Simulation summary

[r2SCAN+rVV10] ordered Mg0.5Hg0.5SnP2 (space group I-4, #82): specific isochoric heat capacity cv at T = 298 K = 0.305 J/(g K)
[PET-MAD-S 1.6 (machine-learned potential)] GaAl4BN6 (space group Cm, #8): ΔEf = -1.29 eV/atom
[r²SCAN] ordered SrIn2Ga1.5Al0.5 (space group P-4m2, #115): σ_abs/V for a small spherical nanoparticle in water at λ = 400–700 nm = 10 μm²/μm³, σ_abs/V for a small spherical nanoparticle in water at λ = 700–1350 nm = 4.6 μm²/μm³
[r2SCAN+rVV10 with HSE06 band edges] monoclinic AlGa3N4 (010) [wurtzite (11-20)] on top of tetragonal AgAlS2 (103): ΔEv (AlGa3N4 relative to AgAlS2) = -0.363 eV, ΔEc (AlGa3N4 relative to AgAlS2) = 0.178 eV